| crystal | space group | theory | ρ × λ (worst axis) [×10⁻¹⁶ Ω m²] |
|---|---|---|---|
| La₃Pd₃Zn₈ | Immm, No. 71 | r2SCAN | 22.7 |